Calculated properties

AgMnTe₂ in P2₁/m by r2SCAN+rVV10 -> bulk modulus B0 40 GPa
La2Pd2Ga in P4/mbm by r2SCAN meta-GGA -> resistivity–mean free path product along the worst axis 18.4 ×10⁻¹⁶ Ω m²
Li₂Mn₂O₁₁Si₄ in P1̄ by r2SCAN+U -> convex hull distance ΔE_hull 9 meV/atom, density 3.16 g cm⁻³
BrHHfS in R3m by r2SCAN+rVV10 -> average electron effective mass 0.93 m_0